{"compound": "Eu2ZnGa", "space_group": "Fm-3m", "method": "r2SCAN meta-GGA", "calculated band gap Eg [eV]": 0.00}
{"compound": "tetragonal Ca3Y", "space_group": "P4/nmm, tetragonal", "system": "neutral calcium vacancy defect (site 1 of 3), 32-atom cell, Ca-rich growth conditions", "method": "DFT-LDA", "E_form [eV]": 1.23}
{"compound": "rhombohedral AgFe(CO3)2", "space_group": "R-3, rhombohedral", "method": "r2SCAN+U", "mean net atomic charge of Ag from Bader analysis [e]": 0.79, "mean net atomic charge of Fe from Bader analysis [e]": 2.02, "mean net atomic charge of C from Bader analysis [e]": 2.39, "mean net atomic charge of O from Bader analysis [e]": -1.26}
{"compound": "trigonal SrPaUS6", "space_group": "P-31c, trigonal", "method": "r2SCAN+rVV10", "convex hull distance ΔE_hull [meV/atom]": 45, "atomisation energy per atom [eV per atom]": 5.52, "mass density [g/cm3]": 4.91, "formation enthalpy with spin-orbit coupling [eV per atom]": -1.840}
{"compound": "LaFeCo3B", "space_group": "P6/mmm", "method": "r2SCAN meta-GGA", "mass density [g/cm3]": 8.09}
{"compound": "Hf4Mn2Fe3Co3", "space_group": "C2/m", "method": "DFT (PBEsol)", "Poisson's ratio νH in the Hill approximation": 0.302, "longitudinal acoustic velocity (polycrystalline average) [km/s]": 4.750, "polycrystalline transverse sound velocity [km/s]": 2.528, "Debye characteristic temperature from elastic data [K]": 354.6}
{"compound": "trigonal Sr3Ta2MoO9", "space_group": "P-3m1, trigonal", "method": "r2SCAN+U", "D(EF) [per eV per atom]": 0.12}
{"compound": "monoclinic TlCePdSe3", "space_group": "P21/m, monoclinic", "method": "r2SCAN+rVV10", "interband part of Im ε(ω) at a photon energy of 3 eV": 7.0, "interband part of Im ε(ω) at a photon energy of 5 eV": 8.0}